C15H10BF2N3O2 in P-1 / r2SCAN+rVV10 / me*: 4.30 m_0
TlGaO2Cl2 in C2/c / SCAN+rVV10 / me*: 0.29 m_0
Ac1 Cl6 Na2 Rb1 in R3 / r2SCAN+rVV10 / me*: 0.47 m_0
Fr1 In1 Te2 in P6_3/mmc / GGA-PBEsol (remark: doubtful) / me*: 0.29 m_0
PbSrPBr in R3m, +1% uniaxial strain along [1-100] / mBEEF / me*: 0.31 m_0
Hf1 Rb2 Se6 Y2 in C2/m / r2SCAN+rVV10 / me*: 0.66 m_0
Cl4 Cu2 K1 Tl1 in I222 / r2SCAN+rVV10 / me*: 2.60 m_0
C4 Cl2 F6 Te1 in C2/c / r2SCAN+D4 (remark: doubtful) / me*: 3.88 m_0
Ge1 O8 Sc1 Si1 Ta1 in I-4m2, (001) plane strained biaxially by +2.4% / GGA-PBEsol / me*: 2.15 m_0
Ag2 Cd1 Ge1 S3 Se1 in Cm / SCAN+rVV10 / me*: 0.12 m_0
O8 Si2 Sn1 Zr1 in I-4, (001) plane strained biaxially by +3% / r2SCAN meta-GGA / me*: 0.51 m_0
As2 In2 K1 Na1 in P2_1/m, 2:2 superlattice / GGA-PBEsol / me*: 0.11 m_0
Au1 I2 Na1 in P6_3/mmc / r2SCAN meta-GGA / me*: 0.38 m_0
Ba7 Cl2 F12 in P-6 / r2SCAN meta-GGA / me*: 0.67 m_0
Cs1 Li1 O2 Zn1 in I-4m2 / GGA-PBEsol / me*: 0.33 m_0
Ca2Sn2Se5 in Cmc21 / r2SCAN+rVV10 / me*: 0.20 m_0
Cl4 Zr1 in P2/c / r2SCAN+rVV10 / me*: 4.50 m_0
Cl6 K4 Sr1 in R-3c / r2SCAN+rVV10 / me*: 0.46 m_0
Bi2 S1 Sb2 Te5 in P2/m, 2D sheet, number of layers: 2 / r2SCAN+D3(BJ) / me*: 0.11 m_0
In2Al2Te3S3 in Cm / HSE06+D3(BJ) / me*: 0.53 m_0
Cu2 Rb2 S1 Te1 in Amm2 / PBEsol+D3(BJ) / me*: 0.37 m_0
Pa2N3F in C2/m / r2SCAN meta-GGA / me*: 3.50 m_0
C18H32N8O6PtS4 in P-1 / r2SCAN+rVV10 / me*: 49.00 m_0
LiAgCuTaTe4 in P222 / HSE06 hybrid DFT / me*: 1.01 m_0
6H-ZnS, +3% [11-20] uniaxial strain, lateral dimensions fixed / HSE06 hybrid DFT / me*: 0.19 m_0 [measured: unstrained ZnS (phase not stated): electron mass 0.28 m_e (at Γ)]
Na2Ag2Br3I in C2 / r2SCAN meta-GGA / me*: 0.34 m_0
Sr4CaH10 in R-3m / r2SCAN meta-GGA / me*: 0.53 m_0
La2 Np1 Rb3 Se6 in C2/m / r2SCAN+rVV10 / me*: 0.58 m_0
MgC20N2F28 in P-1 / r2SCAN+rVV10 / me*: 1.20 m_0
Sr2CuF6 in I4/mmm / r2SCAN meta-GGA / me*: 5.80 m_0
K2Pb(BO3)2 in R-3m / r2SCAN meta-GGA / me*: 0.38 m_0
Ba1 N4 Sr2 W1 in Pmn2_1 / r2SCAN meta-GGA / me*: 0.86 m_0